{"compound": "GaBr (gallium(I) bromide)", "space_group": "C2/m", "method": "r2SCAN+rVV10", "energy above the ground-state hull [meV atom⁻¹]": 29, "cohesive energy per atom [eV per atom]": 2.86, "crystallographic density D_x [g/cm^3]": 3.97}
{"compound": "Ti2NbAl5", "space_group": "Pmm2", "method": "MACE-MPA-0 (machine-learned potential)", "volume [Å³ per atom]": 16.1}
{"compound": "Sc3Sb2Te", "space_group": "P6_3/mmc", "method": "DFT-r2SCAN", "(1/ρ)(dρ/dT) at 300 K [% per K]": 0.37, "electrical resistivity at 77 K [μΩ-cm]": 3.9, "lowest 8 nm nanowire resistivity among the three axes at 300 K [μΩ-cm]": 39, "current-weighted average electron MFP ⟨ℓ⟩ at 300 K [nm]": 11, "Drude relaxation time at 300 K [fs]": 23, "electronic thermal conductivity from the Wiedemann–Franz law at 300 K [W/(m·K)]": 26}
{"compound": "Ga2Al5", "space_group": "P-3m1", "method": "DFT-r2SCAN", "volume [Å³ per atom]": 16.4}
{"compound": "Y2As4O9", "space_group": "P-1", "method": "DFT-r2SCAN", "ν of the strongest IR band [cm-1]": 614, "highest infrared intensity among the vibrational modes [km/mol]": 1412, "total infrared intensity [km/mol]": 10911, "highest LO frequency of the IR-active modes [cm-1]": 857}
{"compound": "BiSb2Se5", "space_group": "C2/m", "method": "r2SCAN+rVV10", "crystallographic density D_x [g/cm^3]": 6.26, "decomposition energy ΔE_d (compound minus competing phases) [meV atom⁻¹]": 26, "cohesive energy per atom [eV per atom]": 3.00}
{"compound": "GaAs (gallium arsenide)", "system": "antisite As on the Ga sublattice paired with Be incorporated on the Ga sublattice", "method": "DFT-HSE06", "E_b for (As_Ga-Be_Ga)^+ from As_Ga^2+ + Be_Ga^- (energy released on pairing) [eV]": 0.57, "E_b for (As_Ga-Be_Ga)^0 from As_Ga^+ + Be_Ga^- (energy released on pairing) [eV]": 0.32, "E_b for (As_Ga-Be_Ga)^- from As_Ga^0 + Be_Ga^- (energy released on pairing) [eV]": 0.07}
{"compound": "NiRhTe4", "space_group": "P2_1/c", "system": "double counting: fixed, bands: r2scan, kelvin: 600", "method": "r2SCAN+DMFT at 600 K with a fixed double counting", "spectral weight on magnetic ions normalised to the total at the poorer edge of the DMFT energy gap, assigned 0 if there is no gap or a broad band sets it [%]": 0.00}
{"compound": "cubic LaAlO3(110)/cubic InAs(110) interface", "method": "r2SCAN+rVV10", "work of separation W_sep [J m-2]": 0.53, "shortest interatomic distance across the interface [Å]": 2.15, "interface dipole [eV]": -0.35}
{"compound": "Ag2CdSiTeSe3", "space_group": "Cm", "system": "holes", "method": "HSE06+SOC", "maximum power factor per unit relaxation time (PF/τ) at 300 K [×10¹⁰ W/(m K² s)]": 19, "maximum power factor per unit relaxation time (PF/τ) at 600 K [×10¹⁰ W/(m K² s)]": 35, "maximum power factor per unit relaxation time (PF/τ) at 900 K [×10¹⁰ W/(m K² s)]": 47}
{"compound": "delafossite AgScO2", "space_group": "R-3m", "system": "electron transport", "method": "r2SCAN+SOC", "maximum power factor per unit relaxation time (PF/τ) at 300 K [×10¹⁰ W/(m K² s)]": 4.7, "maximum power factor per unit relaxation time (PF/τ) at 600 K [×10¹⁰ W/(m K² s)]": 13, "maximum power factor per unit relaxation time (PF/τ) at 900 K [×10¹⁰ W/(m K² s)]": 34}
{"compound": "C14 Laves phase YbCd2", "method": "DFT-r2SCAN", "shear elastic modulus [GPa]": 29.6, "modulus of elasticity [GPa]": 74.6, "Poisson's coefficient ν": 0.26, "crystallographic density D_x [g/cm^3]": 9.12, "bulk modulus −V(∂P/∂V) [GPa]": 52.1, "universal elastic anisotropy index": 0.06}
{"compound": "Hf3NiRh2Al3", "space_group": "P-62m", "method": "DFT-r2SCAN", "E_form [eV per atom]": -0.84}
{"compound": "Ti(11-20)–1L MoTe2 interface", "method": "r2SCAN+rVV10 with HSE06 band edges", "remark": "the sheet didn't stay whole; this method failed a lab check: a barrier's change between two contacts, against spectra", "n-type SBH [eV]": 0.891, "p-type SBH [eV]": 0.485}
{"compound": "Al2BiSbO8", "space_group": "Cmmm", "method": "DFT-r2SCAN", "Θ_D (elastic) [K]": 634.9}
{"compound": "W(110) [Im-3m]/cubic BeSe(110) interface", "method": "r2SCAN+rVV10", "remark": "this method failed a lab check: work of separation", "work of separation W_sep [J m-2]": 1.95}
{"compound": "cubic LiGa(111)/trigonal BaMg2Bi2(0001) interface", "method": "r2SCAN+rVV10", "shortest interatomic distance across the interface [Å]": 2.72, "interface dipole [eV]": -0.32}
{"compound": "Ca4Si3O9(OH)2", "space_group": "Ama2", "method": "DFT-r2SCAN", "per-atom electron population of the occupied H(1s) states": 0.3, "normalized first moment of the occupied H 1s projected density of states about the VBM [eV]": -5.61, "per-atom electron population of the occupied Si(3p) states": 0.9, "normalized first moment of the occupied Si 3p projected density of states about the VBM [eV]": -3.79, "per-atom electron population of the occupied O(2p) states": 5.2, "normalized first moment of the occupied O 2p projected density of states about the VBM [eV]": -2.13}
{"compound": "Si (silicon)", "system": "substitutional Te dopant paired with the F interstitial", "method": "DFT-r2SCAN", "E_b for (Te_Si-F_i)^+ from Te_Si^2+ + F_i^- (energy released on pairing) [eV]": 1.47}
{"compound": "MgMnSn", "space_group": "P4/nmm", "method": "TM", "remark": "doubtful: it includes the strain energy of another functional's geometry", "E_form [eV per atom]": -0.06}
{"compound": "crystalline HfZr deposited on amorphous Al2O3, with 2 interfacial O atoms per nm²", "method": "r2SCAN with HSE06 band edges", "remark": "a learned potential made the glass; doubtful", "p-type SBH [eV]": 4.562}
{"compound": "K2AgCdBr6", "space_group": "P2_1/c", "method": "r2SCAN+rVV10", "calculated direct gap E_g^dir [eV]": 0.30}
{"compound": "BaHf(PO4)2", "space_group": "P-3m1", "system": "O vacancy defect", "method": "DFT-HSE06", "remark": "further charges may be stable; The perfect crystal gains by a distortion that a defect or a carrier set off in another calculation, so it is probably unstable at 0 K, and these numbers are for the undistorted form; From another starting structure this defect rearranged the whole cell, so a lower form exists, its energies are upper limits, and its levels may be wrong", "(2+/+) CTL above the VBM [eV]": 2.21, "(2+/+) CTL below the CBM [eV]": 4.05, "(+/0) CTL above the VBM [eV]": 2.73, "(+/0) CTL below the CBM [eV]": 3.53}
{"compound": "PdF4 (palladium tetrafluoride)", "space_group": "Fdd2", "system": "T = 300 K", "method": "DFT-r2SCAN", "wavenumber below which modes carry 50% of the heat in a polycrystal with 100 nm grains [cm-1]": 59, "wavenumber below which modes carry 90% of the heat in a polycrystal with 100 nm grains [cm-1]": 177}
{"compound": "HfAs2O7", "space_group": "P21/c", "system": "O vacancy, site 4e at 0.46 0.07 0.36", "method": "DFT-HSE06", "remark": "further charges may be stable", "(2+/0) CTL above the VBM [eV]": 2.17, "(2+/0) CTL below the CBM [eV]": 4.07}
{"compound": "MnFe8Co3Pd4", "space_group": "P4mm", "method": "HSE12s", "remark": "doubtful: it relaxed to a cell whose proportions differ from the given one's by over 8%", "net magnetization [Bohr magnetons per atom]": 2.42}
{"compound": "Ba3Pt2Au", "space_group": "Cmmm", "method": "DFT-r2SCAN", "per-atom electron population of the occupied Ba(5p) states": 6.0, "Ba 5p-band center vs. E_F (occupied states) [eV]": -13.99, "per-atom electron population of the occupied Pt(5d) states": 9.5, "Pt 5d-band center vs. E_F (occupied states) [eV]": -2.52, "per-atom electron population of the occupied Au(5d) states": 9.8, "Au 5d-band center vs. E_F (occupied states) [eV]": -4.70}
{"compound": "Mg2CoWO6", "space_group": "R3", "method": "r2SCAN+U", "elastic constant C15 [GPa]": 0.2}
{"compound": "Cm InGa3N4(010) [wurtzite (11-20)] on I-42d MgGeAs2(100)", "method": "r2SCAN+rVV10", "work of separation W_sep [J m-2]": 1.47, "shortest interatomic distance across the interface [Å]": 1.88, "interface dipole [eV]": 0.62}
{"compound": "CeBr3Cl", "space_group": "Imma", "method": "r2SCAN+rVV10", "ΔE(VB1–VB2) [eV]": 0.34}
{"compound": "Co5PtS8", "space_group": "F-43m", "method": "DFT-r2SCAN", "μ_0M_s [T]": 0.057, "spin polarization at E_F [%]": 63}
{"compound": "Sr2MgSe3", "space_group": "Immm", "method": "DFT-HSE06", "crystallographic density D_x [g/cm^3]": 4.414, "mean nearest-neighbour distance [Å]": 2.912, "a-axis length [Å]": 4.211, "b lattice parameter [Å]": 6.132, "lattice parameter c [Å]": 12.71, "avg. NN distance at the Sr site (6 neighbors) [Å]": 3.077}